PtPd₃Ag₂ intermetallic (space group P2₁/m) by EAM (force field) -> unit cell volume (Z = 2) 182.6 Å³
niobium tungsten carbide (Nb₄WC₅) (space group R-3m) by MACE-MPA-0 (machine-learned potential) -> unit cell volume (hexagonal axes, Z = 3) 336.3 Å³
lead lanthanum niobium oxide (Pb₂LaNbO₆) (space group I4/m) by HSE -> unit cell volume 305.3 Å³, number of formula units Z 2
Al₇As₄BSb₄ (space group Pm) by r²SCAN -> unit cell volume (16 atoms) 399.3 Å³, volume per atom 24.95 Å³
AgS₂Se (space group P2/c) by GGA-PBE -> unit cell volume 438.9 Å³, number of atoms in the cell 16
MoCo₇ intermetallic (space group P-6m2) by LDA -> unit cell volume (8 atoms) 83.22 Å³
rock-salt NaCl (space group Fm-3m) by PBEsol+D3 -> unit cell volume (8 atoms) 174.2 Å³
LiNi2Pd9Te2 (space group P4/mmm) by r²SCAN -> unit cell volume (Z = 1) 226.9 Å³, volume per atom 16.21 Å³
mercury sulfide (HgS) (space group R3m) by HISS -> unit cell volume (hexagonal axes) 457.3 Å³, number of atoms in the cell 18
NaMnP (space group P4/nmm) by SevenNet-0 (machine-learned potential) -> unit cell volume 102.4 Å³, number of atoms in the cell 6, volume per atom 17.07 Å³
CaCu₃PdZn₂ intermetallic (space group Fmm2) by r²SCAN -> unit cell volume (28 atoms) 423.8 Å³
magnesium scandium nitride (Mg₃Sc₇N₉) (space group Amm2) by r²SCAN -> unit cell volume 447.6 Å³, number of formula units Z 2
Ga₂S₃SeZn (space group Cm) by PET-OMat-S+D3(BJ) (machine-learned potential) -> unit cell volume 296.7 Å³, number of formula units Z 2, volume per atom 21.19 Å³
cobalt silicide (Co₉Si) (space group Imma) by r²SCAN -> unit cell volume (40 atoms) 438.4 Å³
B₂Ba₂CaSe₆ (space group C2/m) by HISS -> unit cell volume 606.1 Å³, number of formula units Z 2, volume per atom 27.55 Å³
F₄RbSb (space group P2₁/m) by HSE -> unit cell volume 252.2 Å³, number of atoms in the cell 12, volume per atom 21.02 Å³
cubic CaCl₃Cs by GGA-PBE -> unit cell volume 164.0 Å³, number of formula units Z 1
S₄SeTeY₄ (space group C2/m) by r²SCAN -> unit cell volume 580.0 Å³, number of formula units Z 2
YCr2Si2C (space group P4/mmm) by r²SCAN -> unit cell volume (Z = 1) 83.34 Å³, volume per atom 13.89 Å³
indium gallium selenide (InGaSe₂) (space group P-3m1) by PET-OMAD-S+D3(BJ) (machine-learned potential) -> unit cell volume (16 atoms) 402.5 Å³
sodium gold arsenide (Na₂AuAs) (space group Cmcm) by GGA-PBE -> unit cell volume 371.2 Å³, number of formula units Z 4, volume per atom 23.20 Å³
tantalum vanadium tin selenide (TaVSn₂Se₈) (space group P-1) by HSE06+D3(BJ) -> unit cell volume 275.0 Å³, number of formula units Z 1
magnesium aluminum silicide (MgAl₂Si₂) (space group P-3m1) by LDA -> unit cell volume 92.38 Å³, number of atoms in the cell 5, volume per atom 18.48 Å³
ZnFeO(PO4) (space group Cc) by r²SCAN+U -> unit cell volume 370.2 Å³, number of formula units Z 4